formula, symmetry, functional, result
trigonal Pr3P2Se, "P-3m1, trigonal", r2SCAN, unit cell volume 161.2 Å³; number of atoms in the cell 6
monoclinic Sc2Zr2O7, "C2/m, monoclinic", r2SCAN, unit cell volume (Z = 2) 322.3 Å³; volume per atom 14.65 Å³